Ag1 Au4 Y5 (P4/mmm, No. 123) by DFT-r2SCAN => free-carrier plasma frequency 5.06 eV, vF,rms 6.63 ×10⁵ m/s, bulk resistivity × electron mean free path 13.2 ×10⁻¹⁶ Ω m², lowest Drude plasma frequency 4.63 eV, highest plasma frequency ωp in any direction 5.25 eV, ρ × λ (best axis) 12.0 ×10⁻¹⁶ Ω m²
Cr1 F1 O1 (P2_1/m, No. 11) by r2SCAN+U => electron band mass 15.00 mₑ
Pd (111) coating on La2SiO5 (−101) (X1 oxyorthosilicate structure) by r2SCAN+rVV10 with HSE06 band edges => Schottky barrier to the conduction band 3.44 eV
lithium triniobate (LiNb3O8) (P2_1/c, No. 14), p-type carriers by HSE06 + SOC => thermoelectric power (TEP) at 300 K with doping of 1e+18 per cubic centimetre 668 μV/K, thermoelectric power (TEP) at 300 K with doping of 1e+19 per cubic centimetre 470 μV/K, thermoelectric power (TEP) at 300 K with doping of 1e+20 per cubic centimetre 275 μV/K
CdMnSe2 (P3m1) by DFT-r2SCAN => avg. spin mag. moment per Mn (own + induced) 4.9 μB
I2 O2 Sr2 Zn1 (C2/m, No. 12), point defect S_I, 1 out of 12 by DFT-HSE06 => calculated largest energy gap near the Fermi level 2.957 eV, calculated gap between the highest occupied and lowest unoccupied levels 1.284 eV, total spin magnetic moment of the cell 1 μB, largest on-site spin moment 0.617 μB
K1 Mo3 S3 (P6_3/m, No. 176) by G0W0@r2SCAN => G0W0 quasiparticle lifetime of electrons 2 eV above the Fermi level 29.7 fs, G0W0 electron inelastic mean free path at 2 eV 6.0 nm, G0W0 electron inelastic mean free path at 5 eV 1.5 nm
Sc8 Sn1 (I4/mmm, No. 139) by DFT-r2SCAN => EFG tensor eigenvalue Vzz for Sn -4.61 ×10²¹ V/m², (Vxx − Vyy)/Vzz at the Sn site 0.00
Al1 B3 N4 (Pm, No. 6), under uniaxial strain of -1.5% in the [001] direction by DFT-HSE06 => calculated energy gap 4.26 eV
Al1 As5 B2 Ga2 (Cm, No. 8), Cm ordering, 50% unlike pairs by DFT-HSE06 (remark: doubtful: it includes the strain energy of another functional's geometry) => ΔE relative to the Cm ordered structure (42% unlike pairs) -0.202 meV atom⁻¹
Au2 Ce1 Si2 (I4/mmm, No. 139) by DFT-r2SCAN => volumetric mass density 10.2 g cm⁻³
Ga5 Sc4 Zn2 (P2/m, No. 10) by DFT-r2SCAN => 4p orbital population per Ga atom (occupied states) 2.4, occupied Ga 4p band centre relative to EF -2.83 eV